Task: estimate the r²SCAN result for PdPtCuIn (space group Pmmm).
Answer: G-modulus 65.2 GPa, Young's modulus (Y) 173 GPa, Poisson ratio (ν) 0.33, density ρ 13 g/cm^3, bulk modulus (K) 171 GPa and universal anisotropic index 0.43

Task: estimate the r²SCAN result for Zr2CN (space group P63/mmc).
Answer: G-modulus 126 GPa and Young's modulus (Y) 320 GPa

Q: What does r²SCAN give for Mn3Au4 (space group I4/mmm)?
A: The G-modulus is 34.6 GPa, the Young's modulus (Y) is 94.6 GPa, the Poisson ratio (ν) is 0.37, the density ρ is 13.6 g/cm^3, the bulk modulus (K) is 118 GPa and the universal anisotropic index is 7.2.

Task: estimate the r²SCAN result for Zr2Ni2GaBi (space group I-42d).
Answer: G-modulus 74.4 GPa, Young's modulus (Y) 187 GPa, Poisson ratio (ν) 0.25, density ρ 8.61 g/cm^3, bulk modulus (K) 127 GPa and universal anisotropic index 0.04

Task: estimate the r²SCAN result for ScMgGaSn (space group Pmmm).
Answer: G-modulus 35.4 GPa, Young's modulus (Y) 90.3 GPa, Poisson ratio (ν) 0.27, density ρ 5.28 g/cm^3, bulk modulus (K) 66.1 GPa and universal anisotropic index 0.20

Q: What does r²SCAN give for MgPd6Si4 (space group P-6m2)?
A: The G-modulus is 40.9 GPa, the Young's modulus (Y) is 113 GPa, the Poisson ratio (ν) is 0.39, the density ρ is 7.84 g/cm^3, the bulk modulus (K) is 163 GPa and the universal anisotropic index is 2.3.

Q: What does r²SCAN give for wurtsalt ZnZrN2?
A: The G-modulus is 88.6 GPa and the Young's modulus (Y) is 231 GPa.

As measured, Mo3Se4 (R-3) has a density of 6.8 g/cm³ (X-ray density from lattice parameters).
Task: estimate the r²SCAN result for Mo3Se4 (space group R-3).
Answer: G-modulus 20.5 GPa, Young's modulus (Y) 50.5 GPa, Poisson ratio (ν) 0.23, density ρ 6.45 g/cm^3, bulk modulus (K) 31.5 GPa and universal anisotropic index 4.5

Q: What does r2SCAN+rVV10 give for CsAt (space group Pm-3m)?
A: The G-modulus is 8 GPa and the Young's modulus (Y) is 21 GPa.

Task: estimate the r²SCAN result for Pd6SiSb2 (space group P-62m).
Answer: G-modulus 29 GPa and Young's modulus (Y) 81 GPa

Task: estimate the r²SCAN result for HfTiRh (space group P4/nmm).
Answer: G-modulus 73.4 GPa, Young's modulus (Y) 192 GPa, Poisson ratio (ν) 0.31, density ρ 10.8 g/cm^3, bulk modulus (K) 164 GPa and universal anisotropic index 0.20

Q: What does r2SCAN+rVV10 give for Y2SnS4 (space group Fd-3m)?
A: The G-modulus is 6.6 GPa, the Young's modulus (Y) is 19.2 GPa, the Poisson ratio (ν) is 0.45, the density ρ is 3.71 g/cm^3, the bulk modulus (K) is 58.6 GPa and the universal anisotropic index is 0.03.

Task: estimate the r²SCAN result for HfMnSb2 (space group P-3m1).
Answer: G-modulus 43 GPa and Young's modulus (Y) 106 GPa

Measurements on Cd(H2PO4)2(H2O)2 (phase not stated) find a density of 2.74 g/cm³.
Task: estimate the r2SCAN+rVV10 result for Cd(H2PO4)2·2H2O (space group P2_1/c).
Answer: G-modulus 20.0 GPa, Young's modulus (Y) 52.3 GPa, Poisson ratio (ν) 0.30, density ρ 2.87 g/cm^3, bulk modulus (K) 36.7 GPa and universal anisotropic index 1.4

Task: estimate the r2SCAN+U result for Y2FeCrO6 (space group P2_1/c).
Answer: G-modulus 97 GPa and Young's modulus (Y) 251 GPa

Task: estimate the r²SCAN result for Y2MnZnC (space group P4/mmm).
Answer: G-modulus 63.0 GPa, Young's modulus (Y) 153 GPa, Poisson ratio (ν) 0.21, density ρ 5.39 g/cm^3, bulk modulus (K) 87.7 GPa and universal anisotropic index 0.39

Task: estimate the r²SCAN result for LaRhCu2 (space group Pmmn).
Answer: G-modulus 27.8 GPa, Young's modulus (Y) 76.1 GPa, Poisson ratio (ν) 0.37, density ρ 8.60 g/cm^3, bulk modulus (K) 93.6 GPa and universal anisotropic index 0.69

In the lab, BaO2 (I4/mmm) shows a bulk modulus of 105 GPa. In the lab, BaO2 (tetragonal, I4/mmm) shows a density of 5.43 g/cm³.
Q: What does r²SCAN give for BaO2 (space group Pnma)?
A: The G-modulus is 36.7 GPa, the Young's modulus (Y) is 93.0 GPa, the Poisson ratio (ν) is 0.27, the density ρ is 5.62 g/cm^3, the bulk modulus (K) is 65.9 GPa and the universal anisotropic index is 0.32.

Q: What does r2SCAN+rVV10 give for Ba2YIn2Bi4 (space group C2/m)?
A: The G-modulus is 13.1 GPa, the Young's modulus (Y) is 34.8 GPa, the Poisson ratio (ν) is 0.33, the density ρ is 7.59 g/cm^3, the bulk modulus (K) is 32.1 GPa and the universal anisotropic index is 2.3.

Q: What does r²SCAN give for Ru3PtGa4 (space group Pmmm)?
A: The G-modulus is 97.7 GPa, the Young's modulus (Y) is 255 GPa, the Poisson ratio (ν) is 0.31, the density ρ is 11.8 g/cm^3, the bulk modulus (K) is 219 GPa and the universal anisotropic index is 0.05.

Task: estimate the r²SCAN result for Ag2Au4In3 (space group C2/m).
Answer: G-modulus 18.5 GPa, Young's modulus (Y) 51.8 GPa, Poisson ratio (ν) 0.40, density ρ 12.4 g/cm^3, bulk modulus (K) 83.0 GPa and universal anisotropic index 4.0

Task: estimate the r²SCAN result for Ni6GeSi (space group P4/mmm).
Answer: G-modulus 105 GPa, Young's modulus (Y) 273 GPa, Poisson ratio (ν) 0.30, density ρ 8.78 g/cm^3, bulk modulus (K) 227 GPa and universal anisotropic index 0.44

Task: estimate the r2SCAN+rVV10 result for SrCdAsF (space group P4/nmm).
Answer: G-modulus 31 GPa and Young's modulus (Y) 79 GPa

Q: What does r²SCAN give for La2CuTi3O10 (space group I-4m2)?
A: The G-modulus is 76.2 GPa, the Young's modulus (Y) is 195 GPa, the Poisson ratio (ν) is 0.28, the density ρ is 5.59 g/cm^3, the bulk modulus (K) is 134 GPa and the universal anisotropic index is 1.1.

Q: What does r²SCAN give for La4Ge2Bi (space group I-42d)?
A: The G-modulus is 26.2 GPa, the Young's modulus (Y) is 66.5 GPa, the Poisson ratio (ν) is 0.27, the density ρ is 6.89 g/cm^3, the bulk modulus (K) is 47.6 GPa and the universal anisotropic index is 0.24.

Q: What does r²SCAN give for Sc4Pd2AgGa (space group R-3m)?
A: The G-modulus is 37.6 GPa, the Young's modulus (Y) is 101 GPa, the Poisson ratio (ν) is 0.34, the density ρ is 6.35 g/cm^3, the bulk modulus (K) is 104 GPa and the universal anisotropic index is 0.44.

Task: estimate the r²SCAN result for Sr2Pt4Ga3Al (space group P-4m2).
Answer: G-modulus 14.9 GPa, Young's modulus (Y) 42.5 GPa, Poisson ratio (ν) 0.43, density ρ 10.1 g/cm^3, bulk modulus (K) 88.1 GPa and universal anisotropic index 27

Task: estimate the r2SCAN+rVV10 result for La3GaSb (space group P2_1/m).
Answer: G-modulus 29.8 GPa, Young's modulus (Y) 74.3 GPa, Poisson ratio (ν) 0.25, density ρ 6.33 g/cm^3, bulk modulus (K) 48.1 GPa and universal anisotropic index 0.39

Q: What does r2SCAN+rVV10 give for C15H19ClO3 (space group P-1)?
A: The G-modulus is 4.1 GPa, the Young's modulus (Y) is 10.7 GPa, the Poisson ratio (ν) is 0.31, the density ρ is 1.32 g/cm^3, the bulk modulus (K) is 9.2 GPa and the universal anisotropic index is 1.4.

Task: estimate the r2SCAN+rVV10 result for BaSI (space group C2/m).
Answer: G-modulus 11 GPa and Young's modulus (Y) 28 GPa

In the lab, BiAlO3 (perovskite, R3c) shows a density of 8.201 g/cm³ (from unit-cell volume).
Q: What does r²SCAN give for BiAlO3 (space group R3m)?
A: The G-modulus is 66.1 GPa, the Young's modulus (Y) is 170 GPa, the Poisson ratio (ν) is 0.28, the density ρ is 8.40 g/cm^3, the bulk modulus (K) is 130 GPa and the universal anisotropic index is 4.6.

Task: estimate the r²SCAN result for Ru3GaGe2 (space group P4/mmm).
Answer: G-modulus 79.8 GPa, Young's modulus (Y) 215 GPa, Poisson ratio (ν) 0.35, density ρ 10.6 g/cm^3, bulk modulus (K) 231 GPa and universal anisotropic index 1.2